First-principles data

According to r2SCAN-L, HgBeZn₂S₂Se₂ [P2, no. 3] has a volume of the unit cell (Z = 1) of 170.8 Å³.
According to MACE-MPA-0 (machine-learned potential), BeSn₂ZnTe₄ [C2/m, no. 12] has a volume of the unit cell of 424.9 Å³ and a number of atoms in the cell of 16.